First-principles data

Q: What does r²SCAN+rVV10 give for amorphous germanium-tellurium-selenium (30 at.% Ge, 36 at.% Te and 34 at.% Se) (remark: a learned potential made the glass; this method failed its lab check; its conductivities tend to be low)?
A: The Allen-Feldman thermal conductivity (100 K) is 0.121 W/(m K), the Allen-Feldman thermal conductivity (150 K) is 0.126 W/(m K), the Allen-Feldman thermal conductivity (200 K) is 0.129 W/(m K), the Allen-Feldman thermal conductivity (250 K) is 0.130 W/(m K), the Allen-Feldman thermal conductivity (400 K) is 0.131 W/(m K) and the Allen-Feldman thermal conductivity (500 K) is 0.132 W/(m K).